Simulation summary

Ni6ScP4 [P-6m2] | r²SCAN | ħω_p,a 3.0 eV | ωp (E ∥ c) 3.8 eV
NbTe3 [Cmcm] | PBEsol + spin-orbit coupling | ħω_p,a 4.1 eV | plasma frequency along the b axis 1.6 eV | ωp (E ∥ c) 2.4 eV
Ta3C2 [R-3m] | r²SCAN | ħΩ_p 5.3 eV | r.m.s. band velocity at the Fermi level 0.75 ×10⁶ m/s | electronic density of states N(EF) for both spin directions 0.25 per eV per atom | dimensionless electron–phonon coupling (EPC) strength λ 0.38 | λtr 0.40 | λtr-weighted median phonon energy 20 meV
HfSb [P2_13] | r²SCAN | ħΩ_p 4.1 eV | r.m.s. band velocity at the Fermi level 0.60 ×10⁶ m/s | electron–phonon coupling-weighted log-average phonon energy ħω_log 13 meV | Allen–Dynes root-mean-square phonon frequency ω2 15 meV | Eliashberg function moment 2∫ω α²F(ω) dω 67 meV² | phonon energy at which the cumulative electron-phonon coupling λ(ω) reaches half its total 13 meV
Al2Ga2Ca [I4/mmm] | r²SCAN | ħω_p,a 5.2 eV | ωp (E ∥ c) 3.2 eV
Sc4SbTe3 [I4/mmm] | PBEsol + spin-orbit coupling | ħΩ_p 4.2 eV | r.m.s. band velocity at the Fermi level 0.52 ×10⁶ m/s | electronic density of states N(EF) for both spin directions 0.61 per eV per atom | dimensionless electron–phonon coupling (EPC) strength λ 0.50 | λtr 0.65 | λtr-weighted median phonon energy 13 meV
Rh4Mn [I4/m] | GGA-PBEsol | ħω_p for each spin channel 3.3 eV | density of states at the Fermi level per spin 0.60 per eV per atom | λe-ph (spin-up and spin-down carriers, each) 0.45 | transport electron-phonon coupling constant for each spin channel 0.45
Ga3OsTb [Pm-3m] | r²SCAN | ħΩ_p 3.6 eV | r.m.s. band velocity at the Fermi level 0.45 ×10⁶ m/s | electron–phonon coupling-weighted log-average phonon energy ħω_log 13 meV | Allen–Dynes root-mean-square phonon frequency ω2 15 meV | Eliashberg function moment 2∫ω α²F(ω) dω 120 meV² | phonon energy at which the cumulative electron-phonon coupling λ(ω) reaches half its total 14 meV